Calculated properties

- chalcopyrite Ga₀.₅Al₀.₅As: GW (G₀W₀@r2SCAN) computed least direct gap 2.35 eV, quasiparticle weight at valence top 0.78, quasiparticle weight at conduction bottom 0.80, computed band gap with spin-orbit coupling 2.22 eV, computed least direct gap with spin-orbit coupling 2.25 eV
- C15H10Br2ClHgN3O (P-1): r2SCAN+rVV10 computed least direct gap 2.12 eV, computed band gap with spin-orbit coupling 2.08 eV
- BiFeIn₂O₆ (R3, #146): HSE06 computed least direct gap 2.97 eV, computed band gap with spin-orbit coupling 2.79 eV
- MgBe₃Te₄ (Pmn2₁, #31): r2SCAN+rVV10 computed least direct gap 2.26 eV